{"compound": "CdIn2Se4", "space_group": "I-42m", "method": "r2SCAN+rVV10", "volume of the conventional unit cell [Å³]": 397.9, "number of formula units Z": 2}
{"compound": "ferroelectric orthorhombic ZrO₂", "method": "DFT (PBEsol)", "volume of the conventional unit cell [Å³]": 134.7, "number of atoms in the cell": 12}
{"compound": "Mo₃Fe₂GaN", "space_group": "Fd3̄m, #227", "method": "r2SCAN meta-GGA", "volume of the conventional unit cell (112 atoms) [Å³]": 1400}
{"compound": "CuNb2MoCo8", "space_group": "P-4m2", "method": "DFT (PBE)", "volume of the conventional unit cell [Å³]": 148.3, "number of formula units Z": 1, "volume per atom [Å³]": 12.36}
{"compound": "YAu₅", "space_group": "F4̄3m, #216", "method": "r2SCAN+SOC", "volume of the conventional unit cell [Å³]": 462.4, "number of formula units Z": 4, "volume per atom [Å³]": 19.27}
{"compound": "2H-CuScO2", "space_group": "P63/mmc", "method": "WC", "volume of the conventional unit cell [Å³]": 100.7, "number of formula units Z": 2}
{"compound": "ordered KI₀.₂₅Cl₀.₇₅", "space_group": "Pm3̄m, #221", "method": "PBE+SOC", "volume of the conventional unit cell [Å³]": 292.2, "number of atoms in the cell": 8, "volume per atom [Å³]": 36.52}
{"compound": "In₂GaAs₃", "space_group": "P3m1, #156", "method": "PET-OMat-S+D3(BJ) (machine-learned potential)", "volume of the conventional unit cell [Å³]": 160.3, "number of atoms in the cell": 6}
{"compound": "NbPtTe5", "space_group": "Cmcm", "method": "r2SCAN+rVV10", "volume of the conventional unit cell (Z = 4) [Å³]": 787.1}
{"compound": "Ag₂CrCl₆", "space_group": "P1̄, #2", "method": "r2SCAN+U+rVV10", "volume of the conventional unit cell [Å³]": 204.8, "number of formula units Z": 1}
{"compound": "InAl3Sb4", "space_group": "I4/mmm", "method": "DFT (PBEsol)", "volume of the conventional unit cell [Å³]": 388.7, "number of atoms in the cell": 16, "volume per atom [Å³]": 24.30}
{"compound": "TaFe2As3", "space_group": "P-6m2", "method": "r2SCAN+rVV10", "volume of the conventional unit cell (6 atoms) [Å³]": 98.82}
{"compound": "Mn₆CuZnC₂", "space_group": "Fm3̄m, #225", "method": "r2SCAN meta-GGA", "volume of the conventional unit cell [Å³]": 496.4, "number of formula units Z": 4}
{"compound": "SiGe5", "space_group": "I-4m2", "method": "GFN1-xTB (tight binding)", "volume of the conventional unit cell [Å³]": 287.2, "number of atoms in the cell": 12, "volume per atom [Å³]": 23.94}
{"compound": "Mg3AuIn", "space_group": "C2/m", "method": "r2SCAN meta-GGA", "volume of the conventional unit cell (20 atoms) [Å³]": 430.6}
{"compound": "Ga₅AlN₆", "space_group": "R3, #146", "method": "r2SCAN meta-GGA", "volume of the conventional unit cell (hexagonal axes) [Å³]": 405.2, "number of formula units Z": 3}
{"compound": "Ru₂FeSi", "space_group": "P4/mmm, #123", "method": "r2SCAN meta-GGA", "volume of the conventional unit cell [Å³]": 50.40, "number of atoms in the cell": 4, "volume per atom [Å³]": 12.60}
{"compound": "Ir₃Co", "space_group": "P6̄m2, #187", "method": "r2SCAN meta-GGA", "volume of the conventional unit cell [Å³]": 54.23, "number of atoms in the cell": 4}
{"compound": "YPdIn", "space_group": "P-62m", "method": "r2SCAN+rVV10+SOC", "volume of the conventional unit cell [Å³]": 193.1, "number of atoms in the cell": 9, "volume per atom [Å³]": 21.45}
{"compound": "Ag₆Mo₂O₉", "space_group": "R3̄m, #166", "method": "r2SCAN meta-GGA", "volume of the conventional unit cell (hexagonal axes) [Å³]": 771.1, "number of formula units Z": 3, "volume per atom [Å³]": 15.12}
{"compound": "lacunar spinel GaNb₄Se₈", "method": "DFT (PBEsol)", "volume of the conventional unit cell (52 atoms) [Å³]": 1112}
{"compound": "Ga₃AlN₃Sb", "space_group": "P3m1, #156", "method": "PET-OMAD-S (machine-learned potential)", "volume of the conventional unit cell (8 atoms) [Å³]": 116.2}
{"compound": "A15 Nb3Sn", "space_group": "Pm-3n", "method": "PET-MAD-S 1.6 (machine-learned potential)", "volume of the conventional unit cell (8 atoms) [Å³]": 150.2}
{"compound": "K₆O₂Se", "space_group": "P3̄1m, #162", "method": "DFT (PBEsol)", "volume of the conventional unit cell [Å³]": 281.9, "number of atoms in the cell": 9}
{"compound": "Cu₄AuZn₄", "space_group": "I4/mmm, #139", "method": "r2SCAN meta-GGA", "volume of the conventional unit cell [Å³]": 236.0, "number of formula units Z": 2}
{"compound": "Sn4Bi2P", "space_group": "R-3m", "method": "r2SCAN meta-GGA", "volume of the conventional unit cell (hexagonal axes, 21 atoms) [Å³]": 604.7}
{"compound": "TiCu₂", "space_group": "P6/mmm, #191", "method": "r2SCAN+D3(BJ)-ATM", "volume of the conventional unit cell [Å³]": 38.47, "number of formula units Z": 1, "volume per atom [Å³]": 12.82}
{"compound": "In₂PAs", "space_group": "Cm, #8", "method": "r2SCAN meta-GGA", "volume of the conventional unit cell [Å³]": 650.0, "number of formula units Z": 6}
{"compound": "ErAuCu4", "space_group": "F-43m", "method": "HSE06 hybrid DFT", "remark": "doubtful", "volume of the conventional unit cell (Z = 4) [Å³]": 360.5}
{"compound": "MnSb₂", "space_group": "Pa3̄, #205", "method": "CHGNet 0.3.0 (machine-learned potential)", "volume of the conventional unit cell [Å³]": 268.2, "number of atoms in the cell": 12}
{"compound": "Cs₃TaS₄", "space_group": "I4̄2m, #121", "method": "r2SCAN meta-GGA", "volume of the conventional unit cell (16 atoms) [Å³]": 731.8, "volume per atom [Å³]": 45.74}
{"compound": "skutterudite IrSb₃", "method": "PBE0", "volume of the conventional unit cell [Å³]": 796.8, "number of formula units Z": 8, "volume per atom [Å³]": 24.90}